According to r²SCAN, a shandite Co3In2S2(10-11) slab (CoIn termination above S) has a workfunction of 4.27 eV.
At the r²SCAN level, MoP (space group I41md) shows a ħω_p (intraband, unscreened) of 4.60 eV, an unscreened plasma energy (minimum over polarisation directions) of 4.51 eV, a lowest plasmon energy ħω_pl of 22.89 eV, a solar absorptance at zero transmittance of 49 %, a T_lum (film thickness 10 nm) of 21 % and a width of the hyperbolic region of 0.00 eV.
At the r²SCAN level, TbNi4Cd (space group F-43m, no. 216) shows a magnetic moment at the terbium sites with 4f moments omitted of -0.04 Bohr magnetons and a magnetic moment at the nickel sites with 4f moments omitted of 0.21 Bohr magnetons.
At the r²SCAN level, wolframite InTaO4 shows an average atomic basin volume of indium from Bader analysis of 11.4 Å³, an average atomic basin volume of tantalum from Bader analysis of 9.2 Å³ and an average atomic basin volume of oxygen from Bader analysis of 13.0 Å³.
At the PBEsol+D3(BJ) level, LiAlSe2 (space group R3m, no. 160) shows a formation energy from the elements of -0.90 eV/atom.
According to r²SCAN, LiCdPO4 (space group Pna21) (remark: signs depend on the cell's orientation) has a linear electrooptic coefficient r23 (electronic only) of -0.05 pm/V, a linear electrooptic coefficient r13 (electronic only) of -0.01 pm/V, a linear electrooptic coefficient r42 (electronic only) of -0.04 pm/V, a linear electrooptic coefficient r33 (electronic only) of 0.04 pm/V and a linear electrooptic coefficient r51 (electronic only) of -0.01 pm/V.
At the r²SCAN level, Ba2YTiO6 (space group Fm-3m, no. 225) shows a main component Vzz of the EFG tensor at Ba of 0.00 ×10²¹ V/m², a main component Vzz of the EFG tensor at Y of 0.00 ×10²¹ V/m², a main component Vzz of the EFG tensor at Ti of 0.00 ×10²¹ V/m², a main component Vzz of the EFG tensor at O of -2.75 ×10²¹ V/m², an asymmetry parameter of the electric field gradient at O of 0.00 and a magnitude of e²qQ/h at the O site of 1.70 MHz.
According to HSE06, L12 Pt3Ag (space group Pm-3m, no. 221) (+0.8% biaxial strain parallel to (001)) (remark: doubtful) has a density of states within about 0.2 eV of the Fermi energy of 0.643 states/eV per atom.
According to r²SCAN+rVV10, Cs4Sb2O5 (space group Cm, no. 8) has an average atomic basin volume of cesium from Bader analysis of 35.4 Å³, an average atomic basin volume of antimony from Bader analysis of 28.9 Å³ and an average atomic basin volume of oxygen from Bader analysis of 18.1 Å³.
At the HSE06 with r²SCAN's spin-orbit shift level, MoTeSe on ZrS2 shows a computed band gap Eg of ZrS2 of 1.98 eV and a computed band gap Eg of MoTeSe of 1.59 eV.
According to PBEsol, a SrAl2(11-20) slab (space group P6/mmm, no. 191) (d_slab = 11.6 Å) has a density of states within about 0.2 eV of the Fermi energy of 0.802 states/eV per atom.
According to vdW-DF2, Ca4MgAg3 (space group P4/mmm, no. 123) has a density of states within about 0.4 eV of the Fermi energy of 0.757 states/eV per atom.
At the r²SCAN+rVV10 level, Ga4SnSe7 (space group Pc) shows a Bader partial charge averaged over Ga sites of 1.06 e, a Bader partial charge averaged over Sn sites of 0.94 e and a Bader partial charge averaged over Se sites of -0.74 e.
At the optPBE-vdW level, LaNi2Ga2 (space group I4/mmm, no. 139) shows a lowest ω_opt(Γ) (< 0 if imaginary) of 43.41 cm^-1.
According to r²SCAN+U, Cr5O8 (space group C2/m, no. 12) has a 3d orbital population per Cr atom (occupied states) of 4.1, a barycentre of the filled part of the Cr 3d band referenced to the Fermi energy of -3.04 eV, a 2p orbital population per O atom (occupied states) of 5.0 and a barycentre of the filled part of the O 2p band referenced to the Fermi energy of -4.21 eV.
At the PBE0@PBE level, NaSbF6 (space group R-3) shows a computed minimum direct band gap of 8.572 eV.
At the r²SCAN level, LaRu2B2 (space group I4/mmm, no. 139) shows a mean imaginary part of the interband dielectric function from 800 to 2500 nm of 9.0.
According to r²SCAN+rVV10, Zn2InCrS5 (space group Pc, no. 7) has a volume per atom of 20.7 Å³ per atom.
At the r²SCAN level, Li2GaAlS4 (space group I-4, no. 82) shows a computed direct band gap of 3.99 eV.
According to r²SCAN, K2CdO2 (space group Pbcn, no. 60) has a me*[001] of 0.38 m_0, an electron effective mass along b of 0.44 m_0 and an electron effective mass along a of 0.47 m_0.
At the r²SCAN+rVV10 level, Ca2Ta2O7 (100) on a tetragonal ZrO2 (001) substrate shows an interfacial work of separation of 1.49 J m⁻², a minimum atom–atom distance between film and substrate of 2.09 Å and an interfacial dipole of 0.653 eV.
At the r²SCAN level, ordered Zr0.5Ti0.5Zn2 (space group Pmmm, no. 47) shows a 4d orbital population per Zr atom (occupied states) of 3.7, a barycentre of the filled part of the Zr 4d band referenced to the Fermi energy of -1.84 eV, a 3d orbital population per Ti atom (occupied states) of 3.2, a barycentre of the filled part of the Ti 3d band referenced to the Fermi energy of -1.35 eV, a 3d orbital population per Zn atom (occupied states) of 9.9 and a barycentre of the filled part of the Zn 3d band referenced to the Fermi energy of -7.31 eV.
At the r²SCAN level, CsKNi(CN)4 (space group C2/c, no. 15) shows an average phonon frequency of the Cs atoms of 49 cm^-1, an average phonon frequency of the K atoms of 109 cm^-1, an average phonon frequency of the Ni atoms of 256 cm^-1, an average phonon frequency of the C atoms of 704 cm^-1 and an average phonon frequency of the N atoms of 496 cm^-1.
According to r²SCAN+rVV10, a substitutionally disordered alloy of WTe1.933S0.067 (space group P63/mmc, no. 194) has a formation energy from the elements of -0.11 eV/atom.
At the r²SCAN+rVV10 level, BaMn2Sb2 (space group I4/mmm) shows a shear modulus G of 22.4 GPa, a Young's modulus (Y) of 57.2 GPa, a ν of 0.27, a density of 5.91 g/cm3, a hydrostatic bulk modulus of 42.1 GPa and a universal anisotropy of 0.35.
At the r²SCAN level, Rb2KSnF6 (space group R-3m, no. 166) shows a volume per atom of 21.1 Å³ per atom.
According to r²SCAN, Pt substituting for Co in YCoSn (space group Pnma) (1 in 8) has an energy of substitution of -3.38 eV.
At the PBEsol level, CaSn2S3 (space group I4/mmm) shows a C44 of 18.71 GPa, a Poisson's ratio from the Hill-averaged bulk and shear moduli of 0.267, an aggregate compressional wave velocity VP of 4.871 km s⁻¹, a transverse acoustic velocity vT in polycrystalline form of 2.745 km s⁻¹ and an elastic Debye temperature θD of 317.8 K.
According to PBEsol, Al6PAs5 (space group P3m1) has a volume per atom of 22.4 Å³ per atom.
According to r²SCAN, Ti4AlPN2 (space group P-6m2, no. 187) has a Bader partial charge averaged over Ti sites of 1.49 e, a Bader partial charge averaged over Al sites of -0.85 e, a Bader partial charge averaged over P sites of -1.36 e and a Bader partial charge averaged over N sites of -1.88 e.
According to PBEsol+SOC, CoNi5 (space group P4/mmm) has a density of states within about 0.2 eV of the Fermi energy of 1.383 states/eV per atom, a maximum spin magnetic moment on a single atom of 1.704 Bohr magnetons and a maximum magnitude of the site-projected orbital moment of 0.069 Bohr magnetons.
According to HLE17, SrAg3Al2 (space group P6/mmm, no. 191) (ε_[0001] = +1.5%, uniaxial) has a computed VBM–CBM gap of 0.00 eV.